[HSE06] Cd3Zn2Se2Te3 (No. 44), biaxial ε∥ = +2%, (010) plane: frequency of the lowest Γ-point optical mode (negative values denote imaginary frequencies) = 32.64 cm-1
[PBEsol] V4GaGe (P4/mmm), -1% biaxial strain in the (001) plane: frequency of the lowest Γ-point optical mode (negative values denote imaginary frequencies) = 138.4 cm-1
[rVV10] WSeTe (C2/m), -2% biaxial strain in the (100) plane: frequency of the lowest Γ-point optical mode (negative values denote imaginary frequencies) = 95.06 cm-1
[r²SCAN+rVV10] TiSe2 (No. 186): frequency of the lowest Γ-point optical mode (negative values denote imaginary frequencies) = 21.63 cm-1